Computed values

Be2GeSiN4 (Pmn21), temperature: 300 by Boltzmann equation in the hybrid HSE06 -> HSE06 lattice thermal conductivity κ_lat at 300 K, averaged over x, y and z 87.0 W/mK, min. principal κ_L (300 K, BTE, HSE06) 73.67 W/mK, ratio of largest to smallest principal lattice thermal conductivity at 300 K from the phonon Boltzmann equation at the HSE06 level 1.36, mean relative phonon linewidth at 300 K (BTE, HSE06) 0.20 %, relative coherence contribution to the lattice thermal conductivity at 300 K (BTE, HSE06) 0.24 %